r2SCAN+rVV10 with HSE06 band edges gives Sb on Se's site in BaSb2Se4 in P21/c (site 4e at 0.4 0.08 0.4) (remark: further charges may be stable) a zero-phonon line for electron capture in charge state 0 of 1.08 eV, a reorganisation energy λ for electron capture by a centre of charge 0 of 0.32 eV, an average vibrational quantum for electron capture by a centre of charge 0 of 17 meV, a lower limit of the Huang-Rhys parameter for electron capture at q = 0 of 18.8, a classical CC-diagram barrier to nonradiative electron trapping by a defect of charge 0 of 0.45 eV and a vertical emission energy for radiative electron capture by the 0 state of 0.76 eV.

r2SCAN+rVV10 with HSE06 band edges predicts that the aluminum vacancy in Al2Mg2Se5 in No. 164 has a zero-phonon line (ZPL) for hole capture at q = -3 of 1.07 eV, a Franck–Condon shift for hole capture at charge -3 of 0.26 eV, a mean phonon energy ħω for hole capture at q = -3 of 28 meV, a lower limit of the Huang-Rhys parameter for hole capture at q = -3 of 9.3, a classical barrier ΔEb for non-radiative hole capture in the -3 charge state of 0.64 eV and a free-to-bound emission peak (radiative hole capture, initial q = -3) of 0.82 eV.

r2SCAN with HSE06 band edges predicts that a nitrogen atom occupying an oxygen lattice site in tetragonal zircon BiO4V has a zero-phonon line for electron capture in charge state 0 of 2.56 eV, a reorganisation energy λ for electron capture by a centre of charge 0 of 1.01 eV, an average vibrational quantum for electron capture by a centre of charge 0 of 64 meV, a lower limit of the Huang-Rhys parameter for electron capture at q = 0 of 15.9, a classical CC-diagram barrier to nonradiative electron trapping by a defect of charge 0 of 0.59 eV and a vertical emission energy for radiative electron capture by the 0 state of 1.55 eV.

r2SCAN with HSE06 band edges gives tungsten on the bismuth site in Bi2O6W in No. 29 (position 4a, x/a = 0.02, y/b = 0.58, z/c = 0.49) (remark: further charges may be stable) a zero-phonon line (ZPL) for hole capture at q = +2 of 2.68 eV, a Franck–Condon shift for hole capture at charge +2 of 0.85 eV, a mean phonon energy ħω for hole capture at q = +2 of 66 meV, a classical barrier ΔEb for non-radiative hole capture in the +2 charge state of 0.99 eV, a free-to-bound emission peak (radiative hole capture, initial q = +2) of 1.83 eV and a full width at half maximum of the emission band at room temperature for hole capture at charge +2 of 0.60 eV.